CaMg2CdTe2Se2 [I4/mmm]
functional: rMS-RPBEl
unit cell volume (16 atoms): 421.2 Å³

As2 Cs5 Sb2 V2 [C2/m]
functional: r²SCAN+rVV10
cell volume V (22 atoms): 794.0 Å³

Co2 Ga1 Hf2 Pt2 Zn1 [P-4m2]
functional: DFT-PBEsol
cell volume: 118.0 Å³
number of formula units Z: 1

Sc1 Zr2 [Cmcm]
functional: DFT-r2SCAN
volume of the unit cell: 284.3 Å³
number of atoms in the cell: 12